Simulation summary

We ran rev-vdW-DF2 on RuBi4Br2 (space group I4/m) (+2% biaxial strain in the (110) plane) (remark: doubtful: the cells may differ in a second way, such as a distortion that only some of them made, so their differences needn't come from the stated change) and found that its volume is 32.0 Å³/atom.
When V6Zn2C (space group P-62m) is calculated with r2SCAN, the volume is 12.5 Å³/atom.